Formula; Space group; Theory; Result
Tl2HgSnTe4; I-42m; r2SCAN+rVV10; "distance between the nearest tin and tellurium atoms 2.79 Å; distance between the nearest mercury and tellurium atoms 2.88 Å; distance between the nearest thallium and tellurium atoms 3.56 Å"
BaLaCuSe3; Pnma; r2SCAN+rVV10; "distance between the nearest copper and selenium atoms 2.45 Å; distance between the nearest lanthanum and selenium atoms 2.96 Å; distance between the nearest barium and selenium atoms 3.27 Å"
ordered Rb0.5Li0.5Te0.5S1.5; Cmcm; r2SCAN+rVV10; "distance between the nearest lithium and sulfur atoms 2.38 Å; distance between the nearest tellurium and sulfur atoms 2.68 Å; distance between the nearest rubidium and sulfur atoms 3.31 Å"
Zn2(O2)F4; Cm; r2SCAN+rVV10; "first-neighbor distance r(O–O) 1.20 Å; distance between the nearest zinc and fluorine atoms 2.04 Å"
RbTl2LaCl6; R3; r2SCAN+rVV10; "distance between the nearest lanthanum and chlorine atoms 2.78 Å; distance between the nearest thallium and chlorine atoms 3.14 Å; distance between the nearest rubidium and chlorine atoms 3.16 Å"
ordered Rb1.5K0.5USe3; C2/m; r2SCAN+rVV10; "distance between the nearest uranium and selenium atoms 2.68 Å; distance between the nearest potassium and selenium atoms 3.21 Å; distance between the nearest rubidium and selenium atoms 3.30 Å"
Y2Au3Ga6; P-62m; r²SCAN; "distance between the nearest gold and gallium atoms 2.49 Å; distance between the nearest yttrium and gold atoms 3.21 Å"
Sc5Te3; P6_3/mcm; r²SCAN; "distance between the nearest scandium and tellurium atoms 2.87 Å; first-neighbor distance r(Sc–Sc) 2.90 Å"
Co3(PO4)2·8H2O; C2/m; r2SCAN+U+rVV10; "distance between the nearest hydrogen and oxygen atoms 0.98 Å; distance between the nearest phosphorus and oxygen atoms 1.54 Å; distance between the nearest cobalt and oxygen atoms 2.02 Å"
BaCu4Si2; I4/mcm; r²SCAN; "first-neighbor distance r(Cu–Cu) 2.35 Å; distance between the nearest copper and silicon atoms 2.40 Å; distance between the nearest barium and copper atoms 3.12 Å"
SrAlRuO6; P312; r²SCAN; "distance between the nearest aluminum and oxygen atoms 1.88 Å; distance between the nearest ruthenium and oxygen atoms 1.88 Å; distance between the nearest strontium and oxygen atoms 2.54 Å"
BaGa2UBr8; P2/m; r2SCAN+U; "distance between the nearest uranium and bromine atoms 2.72 Å; distance between the nearest gallium and bromine atoms 2.86 Å; distance between the nearest barium and bromine atoms 3.20 Å"
Na2BaPu2O7; I4/mmm; r²SCAN; "distance between the nearest plutonium and oxygen atoms 2.00 Å; distance between the nearest sodium and oxygen atoms 2.31 Å; distance between the nearest barium and oxygen atoms 2.93 Å"
Ba2SrIn2Bi4; C2/m; r2SCAN+rVV10; "distance between the nearest indium and bismuth atoms 2.98 Å; distance between the nearest strontium and bismuth atoms 3.39 Å; distance between the nearest barium and bismuth atoms 3.68 Å"
HfPtGe; Pnma; r²SCAN; "distance between the nearest platinum and germanium atoms 2.51 Å; distance between the nearest hafnium and germanium atoms 2.75 Å"
A-site-ordered perovskite PrCu3Ru4O12; -; r2SCAN+U; "distance between the nearest copper and oxygen atoms 1.97 Å; distance between the nearest ruthenium and oxygen atoms 2.00 Å; distance between the nearest praseodymium and oxygen atoms 2.63 Å"